Mg₃RuRh₂In₃ (space group P6̄2m); r2SCAN; Ru–In nearest-neighbor distance 2.71 Å; Rh–In nearest-neighbor distance 2.74 Å; Mg–Rh nearest-neighbor distance 2.86 Å
PdPt8 (space group I4/mmm); r2SCAN; formation energy per atom 0.0 eV/atom
Ba2NiRhO6 (space group Fm-3m); r2SCAN+U; net magnetic moment μ 0.0 μ_B/atom
Sr₂CaPbSe₄ (space group P2/m); HSE06; calculated direct gap Eg^dir 2.97 eV; bandgap calculated with spin–orbit coupling (SOC) 2.51 eV; calculated minimum direct band gap with spin-orbit coupling 2.57 eV
KNa5H4F2 (space group Cm); WC (remark: doubtful: it includes the strain energy of another functional's geometry); formation energy per atom -1.0 eV/atom
BaCaZrPbO₆ (space group C2/m), 2 + 2 superlattice; PBEsol (remark: doubtful: two programs disagree under PBEsol); hole eff. mass (directional harmonic avg.) 2.096 m_0
Al₀.₇₈Ta₀.₁₅La₀.₀₇O₁.₆₅ glass; r2SCAN with HSE06's shift (remark: a learned potential made the glass); calculated Tauc gap energy ET 5.349 eV; refractive index n at λ = 633 nm 1.800
Th₂CoC (space group Cmcm); r2SCAN; R(450 nm) 55 %; R(550 nm) 56 %; R(633 nm) 58 %; R(650 nm) 58 %